ordered ZnSe0.75S0.25 (space group P-43m) | r2SCAN | hydrogenic donor ionization energy E_D: 24.3 meV | a_B* of a hydrogen-like donor: 31.9 Å | static permittivity ε_s in the screened Coulomb potential of a point charge: 9.3